First-principles data

DFT (r2SCAN) run on YbIn (Pm-3m) finished: wavelength of the reflectance dip = 670 nm, minimum reflectance of the dip = 48 %
DFT (r2SCAN) run on PdNiV6 (Pm-3) finished: wavelength of the reflectance dip = 390 nm, minimum reflectance of the dip = 55 %
DFT (r2SCAN) run on Hf2IrPt5 (Pbam) finished: wavelength of the reflectance dip = 540 nm, minimum reflectance of the dip = 49 %
DFT (r2SCAN) run on Y2Zn16Ga (R3m) finished: wavelength of the reflectance dip = 660 nm, minimum reflectance of the dip = 60 %